BeB12N2 (space group #166) by a search for surface states (r²SCAN+rVV10) (remark: may differ on a face or cut of like energy; the crystal distorts in a learned potential) => theoretical energy range of the band gap covered by surface states 2.58 eV, theoretical extent of occupied surface states into the band gap 0.68 eV, theoretical extent of unoccupied surface states into the band gap 1.89 eV